First-principles data

1. bcc Cs: r²SCAN unit cell volume (2 atoms) 244.0 Å³